P₅Te in No. 12 by r2SCAN+rVV10 -> unit cell volume (24 atoms) 540.0 Å³, volume per atom 22.50 Å³
PbSrHf2O6 in P4mm by r2SCAN meta-GGA -> unit cell volume 141.3 Å³, number of formula units Z 1
MoPb₂ in No. 180 by DFT-LDA -> unit cell volume (Z = 3) 185.1 Å³
Sn₂Si₃Ge₅ in No. 44 by GFN1-xTB (tight binding) -> unit cell volume 494.4 Å³, number of formula units Z 2